First-principles data

When RbAlTiO4 (space group Cm) is calculated with r2SCAN, the unit cell volume (Z = 2) is 257.0 Å³.
We ran r2SCAN+SOC on Cs2ThPbSeS3 (space group Pm) and found that its cell volume V (8 atoms) is 265.8 Å³.
We ran PBEsol on Ga2SbBi (space group P-4m2, no. 115) and found that its cell volume V is 120.3 Å³ and its number of formula units Z is 1.
When Ga4SnSb2Te (space group I-42m, no. 121) is calculated with HSE06, the cell volume (Z = 2) is 472.0 Å³.
We ran HSE06 on thortveitite-type In2Ge2O7 (space group C2/m, no. 12) and found that its volume of the unit cell is 285.3 Å³ and its number of atoms in the cell is 22.
We ran r2SCAN on KCuF6 (space group R-3, no. 148) (remark: doubtful: two programs disagree under PBEsol) and found that its unit cell volume (hexagonal axes) is 321.7 Å³ and its number of atoms in the cell is 24.
We ran r2SCAN on NiRhO3 (space group R-3, no. 148) and found that its cell volume V (hexagonal axes) is 296.7 Å³, its number of atoms in the cell is 30 and its volume per atom is 9.890 Å³.
When La2Pd2Pb (space group P4/mbm, no. 127) is calculated with PBE, the unit cell volume (Z = 2) is 258.8 Å³ and the volume per atom is 25.88 Å³.